First-principles data

CoGaAl2 in Cmcm
functional: r2SCAN meta-GGA
unit cell volume: 220.8 Å³
number of atoms in the cell: 16

NaSrWReO8 in I-4
functional: HSE06 hybrid DFT
unit cell volume (24 atoms): 351.6 Å³